DFT results

When Cs₄CdC₁₆ [P3̄m1] is calculated with r2SCAN, the net magnetic moment is 0.00 μB/formula unit.
When Ag2ZnSnTeS3 [P1] is calculated with HSE06, the magnetic moment per formula unit is 0.00 μB.
We ran PBEsol on MgFe₂O₃ [I4/mmm] (remark: another spin order may be lower) and found that its net moment per formula unit is 8.00 μB.
We ran r2SCAN on MoSi2 [Pnma] and found that its magnetic moment per formula unit is 0.00 μB.
When ScZr₄Os₅ [P4/m] is calculated with r2SCAN, the net magnetic moment per formula unit is 0.00 μB.
We ran r2SCAN on Mn₅Fe₂Pd₇ [P4/mmm] (remark: not the ground state) and found that its net magnetic moment is 29.97 μB/formula unit.
When TiAu2 [I4/mmm] is calculated with LDA (VWN), the net moment per formula unit is 0.00 μB.
When TiTa3Re2C [Fd-3m] is calculated with r2SCAN, the net magnetic moment is 0.00 μB per formula unit.